Calculated properties

27R-SiC in #160 by hybrid DFT (HSE06) -> calculated Eg (direct) 4.20 eV [measured: SiC (3C, F-43m): smallest direct gap 6.0 eV (298 K)]